Calculated properties

Q: What does r²SCAN give for Pt₃Ni [Cmmm, orthorhombic]?
A: The formation energy relative to the convex hull is 10 meV atom⁻¹, the cohesive energy of the solid is 5.51 eV/atom, the density of states at the Fermi level is 0.88 per eV per atom, the unrenormalised electronic heat capacity coefficient is 8.24 mJ/(mol K²), the crystallographic density Dx is 18.54 g/cm^3 and the formation energy E_f calculated with spin–orbit coupling (SOC) is -0.081 eV/atom.

Q: What does r²SCAN give for Ga₄RhRu₃ [Pmmm, orthorhombic]?
A: The formation energy relative to the convex hull is 3 meV atom⁻¹, the cohesive energy of the solid is 4.91 eV/atom, the density of states at the Fermi level is 0.73 per eV per atom, the unrenormalised electronic heat capacity coefficient is 13.68 mJ/(mol K²) and the crystallographic density Dx is 10.56 g/cm^3.

Task: estimate the r²SCAN result for Al₂MnMo₃C₂ [P3m1, trigonal].
Answer: formation energy relative to the convex hull 65 meV atom⁻¹, cohesive energy of the solid 5.49 eV/atom, density of states at the Fermi level 0.46 per eV per atom, unrenormalised electronic heat capacity coefficient 8.56 mJ/(mol K²) and crystallographic density Dx 6.84 g/cm^3

Q: What does PET-OMAD-S (machine-learned potential) give for ZrSrN₂ [R3̄m, rhombohedral]?
A: The softest optical mode frequency at q = 0 (negative if unstable) is 105.4 cm⁻¹, the mean coefficient of linear thermal expansion at T = 300 K is 11.78 ×10⁻⁶ K⁻¹, the in-plane (⊥ c) coefficient of linear thermal expansion at 300 K is 10.26 ×10⁻⁶ K⁻¹, the c-axis coefficient of thermal expansion (CTE) at 300 K is 14.81 ×10⁻⁶ K⁻¹, the thermodynamic Grüneisen parameter γth at 300 K is 2.247 and the heat capacity at constant pressure (300 K) is 84.60 J/(mol K).

Measurements on GaTe (C2/m) find a standard entropy of 85.4 J/(mol K) (298 K, calorimetry).
Task: estimate the r²SCAN+rVV10 result for h-gallium telluride (GaTe).
Answer: S_vib(50 K) 14.4 J/(mol K), S_vib(100 K) 34.2 J/(mol K), S_vib(200 K) 62.8 J/(mol K), S_vib(298 K) 81.4 J/(mol K), S_vib(600 K) 115.6 J/(mol K) and S_vib(1000 K) 140.8 J/(mol K)

Q: What does r²SCAN give for CaLa2Ni6Pt3 [R-3m]?
A: The formation energy relative to the convex hull is 120 meV atom⁻¹, the cohesive energy of the solid is 5.06 eV/atom, the density of states at the Fermi level is 0.53 per eV per atom, the unrenormalised electronic heat capacity coefficient is 14.9 mJ/(mol K²), the crystallographic density Dx is 10.7 g/cm^3 and the formation energy E_f calculated with spin–orbit coupling (SOC) is -0.480 eV/atom.

Task: estimate the r²SCAN result for IrCaBa₃O₆ [R3̄c, rhombohedral].
Answer: heat capacity at constant volume (50 K) 54 J/(mol K), heat capacity at constant volume (100 K) 120 J/(mol K), heat capacity at constant volume (200 K) 200 J/(mol K), heat capacity at constant volume (298 K) 234 J/(mol K), heat capacity at constant volume (600 K) 263 J/(mol K) and heat capacity at constant volume (1000 K) 271 J/(mol K)

Q: What does r²SCAN give for MoGdC₂ [Pnma, orthorhombic]?
A: The formation energy relative to the convex hull is 31 meV atom⁻¹, the cohesive energy of the solid is 6.52 eV/atom, the density of states at the Fermi level is 0.32 per eV per atom, the unrenormalised electronic heat capacity coefficient is 3.00 mJ/(mol K²) and the crystallographic density Dx is 8.68 g/cm^3.

Q: What does r²SCAN, harmonic give for K₂Cd₄MnO₁₆ClH₈ [P1, triclinic]?
A: The ratio of upper to lower edge energy of the lowest-energy phonon gap with the r2SCAN meta-GGA (taken as 1 if gapless) is 1.1, the DFT-r2SCAN zero point energy is 122.9 meV atom⁻¹ and the S_vib(298 K, r2SCAN) is 694 J/(mol K).

Experiment gives Eu2O2S (P-3m1) a density of 7.04 g/cm³ (hexagonal).
Q: What does r²SCAN give for Eu₂O₂S [P3̄m1, trigonal]?
A: The formation energy relative to the convex hull is 0.0 meV atom⁻¹, the cohesive energy of the solid is 5.44 eV/atom, the density of states at the Fermi level is 0.55 per eV per atom, the unrenormalised electronic heat capacity coefficient is 6.45 mJ/(mol K²) and the crystallographic density Dx is 6.95 g/cm^3.

Q: What does PBEsol+DMFT give for PtCo₃Si₈ [Pm3̄m, cubic]?
A: The Sommerfeld constant is 9.98 mJ/(mol K²).

Q: What does PET-MAD, harmonic, at constant volume, on a structure that the potential relaxed and DFT didn't give for InNiGe [P4/nmm, tetragonal]?
A: The lattice specific heat Cv at 298 K (harmonic phonons, ML potential) is 71.4 J/(mol K).

Q: What does r²SCAN give for keutschite (Cu₂AgAsS₄)?
A: The heat capacity at constant volume (50 K) is 63.2 J/(mol K), the heat capacity at constant volume (100 K) is 116.0 J/(mol K), the heat capacity at constant volume (200 K) is 167.2 J/(mol K), the heat capacity at constant volume (298 K) is 183.2 J/(mol K), the heat capacity at constant volume (600 K) is 195.2 J/(mol K) and the heat capacity at constant volume (1000 K) is 197.6 J/(mol K).

Task: estimate the r²SCAN result for ZnPt₂RhMg₂Y₃ [Amm2, orthorhombic].
Answer: formation energy relative to the convex hull 17 meV atom⁻¹, cohesive energy of the solid 4.70 eV/atom, density of states at the Fermi level 0.53 per eV per atom, unrenormalised electronic heat capacity coefficient 11.25 mJ/(mol K²), crystallographic density Dx 7.88 g/cm^3 and formation energy E_f calculated with spin–orbit coupling (SOC) -0.899 eV/atom

Task: estimate the r²SCAN result for Hf3NbV8 [R3m].
Answer: formation energy relative to the convex hull 37 meV atom⁻¹, cohesive energy of the solid 5.22 eV/atom, density of states at the Fermi level 1.60 per eV per atom, unrenormalised electronic heat capacity coefficient 45.4 mJ/(mol K²), crystallographic density Dx 8.85 g/cm^3 and formation energy E_f calculated with spin–orbit coupling (SOC) 0.015 eV/atom

Task: estimate the r²SCAN+rVV10 result for La6SCl8 [R-3].
Answer: formation energy relative to the convex hull 50 meV atom⁻¹, cohesive energy of the solid 4.94 eV/atom, density of states at the Fermi level 0.48 per eV per atom, unrenormalised electronic heat capacity coefficient 17.1 mJ/(mol K²) and crystallographic density Dx 4.63 g/cm^3